First-principles data

Br6InTiV (C2, no. 5) by r²SCAN+U+rVV10 → mean Bader charge (In) 0.79 e, mean Bader charge (Ti) 1.79 e, mean Bader charge (V) 1.36 e, mean Bader charge (Br) -0.66 e
La3PSe6 (Cmc21, no. 36) by r²SCAN+rVV10 → mean Bader charge (La) 1.86 e, mean Bader charge (P) 0.43 e, mean Bader charge (Se) -1.00 e
cobalt(II) hydrogencyanamide (CoC2N4H2) (Pnnm, no. 58) by r2SCAN → mean Bader charge (Co) 1.37 e, mean Bader charge (C) 1.71 e, mean Bader charge (N) -1.42 e, mean Bader charge (H) 0.44 e
Pt2ZnIn2 (P-3m1) by r2SCAN → mean Bader charge (Pt) -1.05 e, mean Bader charge (Zn) 0.57 e, mean Bader charge (In) 0.76 e